Simulation summary

Calculations on CaNb2O6 (calcium metaniobate) (C2/m) with HSEsol yield an effective mass of electrons of 1.13 m_e. Calculations on Na4MgU3N8 (R-3m) with r²SCAN yield an effective mass of electrons of 4.20 m_e. Calculations on AgInSe2 (R-3m) with HSE06 + spin-orbit coupling yield an effective mass of electrons of 0.28 m_e. Calculations on OsCs3O5 (Cmcm) with r²SCAN yield an effective mass of electrons of 3.80 m_e. With r²SCAN, we obtain for FrHF2 (I4/mcm) an effective mass of electrons of 0.43 m_e. Calculations on PdCuLiO4 (Imma) with r²SCAN yield an effective mass of electrons of 5.80 m_e. With r²SCAN, we obtain for MgBa2P2 (Cmc21) an effective mass of electrons of 0.47 m_e. With r2SCAN+U+rVV10, we obtain for Rb2KTiCl6 (Immm) an effective mass of electrons of 4.30 m_e.